- TaGaBaO$_{5}$ [C2/c, monoclinic]: r²SCAN vibrational entropy (50 K) 16.8 J/(mol K), vibrational entropy (100 K) 49.6 J/(mol K), vibrational entropy (200 K) 117.6 J/(mol K), vibrational entropy (298 K) 174.4 J/(mol K), vibrational entropy (600 K) 295.2 J/(mol K), vibrational entropy (1000 K) 392.0 J/(mol K)
- ZnPtTiMg [F$\bar{4}$3m, cubic]: PBEsol+DMFT electronic heat capacity coefficient γ 6.984 mJ/(mol K²)
- ZrHfMg$_{2}$ [P4mm, tetragonal]: r²SCAN energy above hull 4 meV/atom, cohesive energy 3.88 eV/atom, states at Fermi level 0.51 per eV per atom, unenhanced Sommerfeld coefficient 4.80 mJ/(mol K²), density 5.80 g/cm³, formation energy with spin-orbit coupling -0.012 eV/atom
- Sn$_{3}$Pd$_{2}$Ca$_{2}$ [C2/m, monoclinic]: r²SCAN energy above hull 71 meV/atom, cohesive energy 3.85 eV/atom, states at Fermi level 0.41 per eV per atom, unenhanced Sommerfeld coefficient 6.86 mJ/(mol K²), density 6.65 g/cm³, formation energy with spin-orbit coupling -0.679 eV/atom